FeKO8Ti3 (#8) was studied in r²SCAN+U, where its unit cell volume equals 306.0 Å³ and its number of atoms in the cell equals 26.
AuNbTi2 (#40) was studied in r2SCAN meta-GGA, where its cell volume equals 269.6 Å³, its number of atoms in the cell equals 16 and its volume per atom equals 16.85 Å³.
Within optB88-vdW, AlBN2 (P-4m2) is found to have a unit cell volume (Z = 1) of 32.71 Å³.
niobium dioxide (#61) was studied in MACE-MPA-0 (machine-learned potential), where its unit-cell volume equals 271.5 Å³ and its number of formula units Z equals 8.
Within r2SCAN meta-GGA, CuRh (#156) is found to have a conventional cell volume of 51.27 Å³ and a number of formula units Z of 2.
Al5CuLa (#123) was studied in DFT-LDA, where its volume of the conventional unit cell equals 129.2 Å³, its number of atoms in the cell equals 7 and its volume per atom equals 18.46 Å³.
Cu4STe5Zr2 (#8) was studied in r2SCAN meta-GGA, where its cell volume equals 588.2 Å³, its number of atoms in the cell equals 24 and its volume per atom equals 24.51 Å³.
antimony (#221) was studied in WC, where its unit cell volume equals 28.76 Å³ and its number of atoms in the cell equals 1.
AlBaGeH (#164) was studied in r²SCAN+rVV10, where its volume of the conventional unit cell equals 171.8 Å³ and its number of atoms in the cell equals 8.
Within r2SCAN meta-GGA, Si2S3O (C2) is found to have a unit cell volume of 247.4 Å³ and a number of atoms in the cell of 12.
Within AM05, strontianite (SrCO3) (Pnma) is found to have a volume of the unit cell (Z = 4) of 260.4 Å³.
Within DFT (PBEsol), Ba2Br6KTl (#146) is found to have a cell volume (hexagonal axes) of 1234 Å³ and a number of atoms in the cell of 30.
orthorhombic barium bromide was studied in DFT (PBEsol), where its cell volume (Z = 4) equals 393.1 Å³.
cubic barium stannate (#221) was studied in DFT (PBEsol), where its cell volume V equals 70.10 Å³ and its number of formula units Z equals 1.
C2CoHgO6 (#148) was studied in r²SCAN+U, where its cell volume (hexagonal axes) equals 322.5 Å³ and its number of atoms in the cell equals 30.
C2In4SeTe (#160) was studied in PET-OMAD-S (machine-learned potential), where its unit cell volume (hexagonal axes) equals 1109 Å³ and its number of formula units Z equals 6.
Within r2SCAN meta-GGA, BFe3Pa (#221) is found to have a unit cell volume of 61.65 Å³ and a number of formula units Z of 1.
Within r2SCAN meta-GGA, CuGePd5 (#15) is found to have a cell volume of 413.8 Å³, a number of formula units Z of 4 and a volume per atom of 14.78 Å³.
Within r2SCAN meta-GGA, CrGeO6Pt (#102) is found to have a unit cell volume (Z = 2) of 177.8 Å³ and a volume per atom of 9.880 Å³.
Within r2SCAN meta-GGA, FeNi6Pd2 (#12) is found to have a cell volume of 211.5 Å³ and a number of formula units Z of 2.
In5PdSr (#123) was studied in r2SCAN meta-GGA, where its unit cell volume equals 174.9 Å³ and its number of atoms in the cell equals 7.
Within r2SCAN meta-GGA, C40 tantalum disilicide is found to have a conventional cell volume (9 atoms) of 129.6 Å³ and a volume per atom of 14.40 Å³.
Within r2SCAN meta-GGA, BaS6Y4 (#63) is found to have a unit cell volume (44 atoms) of 1060 Å³.
In2Ni12TaV (#139) was studied in r2SCAN meta-GGA, where its unit cell volume equals 384.8 Å³ and its number of atoms in the cell equals 32.